Calculated properties

H as an interstitial at the interface of Er3Si5(0001) on Si(111), 1.3×10¹⁴ per cm² / DFT-r2SCAN (remark: an idealized interface; this method failed its lab check) / energy difference, interstitial in the Si interior minus principal interface site: 2.54 eV / ΔE (main interface site → interfacial interstitial site): 0.00 eV / interstitial energy in the Er3Si5 interior with respect to the main interface site: 0.64 eV
manganese aluminum silicide Mn2AlSi [I4/mmm] / DFT-r2SCAN / calculated VBM–CBM gap: 0.00 eV
intermetallic Nb2RuIr [P4/mmm] / DFT-r2SCAN / bulk elastic modulus: 258 GPa
cadmium zinc sulfide CdZn3S4 [P-43m], point defect v_S / DD-RSH-CAM / E(+2/0) - E_VBM: 1.85 eV / E_CBM - E(+2/0): 1.75 eV / E(0/-1) - E_VBM: 3.44 eV / E_CBM - E(0/-1): 0.16 eV / E(-1/-2) - E_VBM: 3.59 eV / E_CBM - E(-1/-2): 0.01 eV
half-Heusler titanium cobalt antimonide / MS2 / elastic stiffness constant C33: 291 GPa / elastic stiffness constant C44: 76.4 GPa / elastic stiffness constant C66: 76.4 GPa
yttrium palladium aluminum germanide Y3PdAl3Ge2 [P-62m] / DFT-r2SCAN / volume: 19.8 Å³ per atom
BeMgP4Si2 [I-4] / DFT-r2SCAN / Kurtz–Perry effective second-harmonic generation coefficient dKP: 29.3 pm/V / max. d_SHG (all polarizations parallel): 40.0 pm/V / nonlinear optical Miller delta δM: 0.074 pm/V
amorphous Si50B25Na25 oxide / r2SCAN+rVV10 (remark: a learned potential made the glass; the cells have voids; this method failed its lab check; its conductivities tend to be low) / vibrational thermal conductivity at 100 K in the Allen–Feldman model: 0.367 W m⁻¹ K⁻¹ / vibrational thermal conductivity at 150 K in the Allen–Feldman model: 0.488 W m⁻¹ K⁻¹ / vibrational thermal conductivity at 200 K in the Allen–Feldman model: 0.572 W m⁻¹ K⁻¹ / vibrational thermal conductivity at 250 K in the Allen–Feldman model: 0.632 W m⁻¹ K⁻¹ / vibrational thermal conductivity at 400 K in the Allen–Feldman model: 0.743 W m⁻¹ K⁻¹ / vibrational thermal conductivity at 500 K in the Allen–Feldman model: 0.784 W m⁻¹ K⁻¹